DFT results

Cl12Co3Fe2 [P-31m] | r²SCAN+U | unit cell volume (17 atoms) 399.3 Å³
Cr2Na3PuS6 [C2/m] | r2SCAN meta-GGA | unit-cell volume (Z = 2) 474.2 Å³
GeO4Sn [Cmmm] | DFT (PBE) | volume of the conventional unit cell 136.0 Å³ | number of formula units Z 2
GeP2Si [Cm] | PET-OMat-S+D3(BJ) (machine-learned potential) | unit-cell volume 468.4 Å³ | number of formula units Z 6 | volume per atom 19.52 Å³
M'-type O4TaY | rev-vdW-DF2 | cell volume (12 atoms) 147.7 Å³
Ba2TaN3 [C2/c] | r2SCAN meta-GGA | cell volume (48 atoms) 973.9 Å³
H4PdRb2 [P42/mnm] | PET-OMAD-S (machine-learned potential) | volume of the unit cell 285.5 Å³ | number of atoms in the cell 14
N3Sc4 [I4/mmm] | SevenNet-0 (machine-learned potential) | unit cell volume (Z = 2) 185.5 Å³
AgPtTi [I4mm] | OFR2 | unit cell volume (Z = 2) 95.25 Å³
BaLaMoO6Re [C2/m] | HSE06 hybrid DFT | cell volume V 525.6 Å³ | number of formula units Z 4
fcc Au | PET-OMAD-S (machine-learned potential) | cell volume V 67.76 Å³ | number of atoms in the cell 4
Br5ClCs2Sn [I4mm] | DFT (PBEsol) | unit-cell volume (18 atoms) 620.5 Å³
Ta2VMo5 [I4/mmm] | r²SCAN+SOC | volume of the unit cell 253.4 Å³ | number of atoms in the cell 16 | volume per atom 15.84 Å³
C3MoNb5P3 [P3m1] | DFT (PBE) | volume of the unit cell 161.6 Å³ | number of formula units Z 1
Li2ThSnSe4 [P2/m] | optB88-vdW | conventional cell volume (Z = 1) 200.1 Å³
MoO5Sc2 [P42/m] | r2SCAN meta-GGA | cell volume (32 atoms) 370.2 Å³